DFT results

r2SCAN run on Ti3PtO (titanium platinum oxide) (space group I4/mcm, tetragonal) finished: Bader volume averaged over Ti sites = 10.1 Å3, Bader volume averaged over Pt sites = 28.1 Å3, Bader volume averaged over O sites = 9.5 Å3
r2SCAN+rVV10 with HSE06 band edges run on film of Ag(001) on WO3(−101) (monoclinic tungsten trioxide structure) finished: electron Schottky barrier = 0.0543 eV
r2SCAN run on Na3AsF6 (space group P2_1/c, monoclinic) finished: formation energy from the elements = -2.62 eV per atom
r2SCAN run on Co2AlB2 (space group Cmmm), (111) surface, ending in B over Co finished: surface energy = 1.63 J m-2
r2SCAN+rVV10 run on Ni11Ge2Te4 (space group P4mm, tetragonal) finished: plasma frequency ω_p = 3.24 eV, Fermi-surface rms average of v_F = 3.50 ×10⁵ m/s, ρ_0 × λ = 17.8 ×10⁻¹⁶ Ω m², smallest principal plasma frequency = 0.95 eV, largest principal value of ω_p = 3.91 eV, resistivity scaling figure of merit ρλ for the best axis = 12.4 ×10⁻¹⁶ Ω m²
r2SCAN+rVV10 run on CsRbCu2S2 (cesium rubidium copper sulfide) (space group P2_1/m, monoclinic) finished: E_hull = 1 meV per atom, energy of cohesion = 3.54 eV per atom, theoretical density = 3.68 g/cm³
r2SCAN run on SnPt2SeS2 (space group C2/m, monoclinic) finished: atomic volume = 21.1 Å3/atom
r2SCAN with spin–orbit coupling run on ordered W0.5Mo0.5Co3 (space group Pmm2, orthorhombic) finished: orbital magnetic moment of molybdenum with spins along c = -0.003 Bohr magnetons, Mo orbital moment for magnetization along the b axis = 0.001 Bohr magnetons